the CdS/AlAsSb (Sb fraction 0.75) heterojunction, (110) orientation, at the in-plane lattice constant of MgSe was studied in HSE06 + spin-orbit coupling, where its valence band offset Ev(CdS) − Ev(AlAs0.25Sb0.75) equals -1.761 eV, its computed Eg(CdS) equals 2.021 eV and its computed Eg(AlAs0.25Sb0.75) equals 1.207 eV.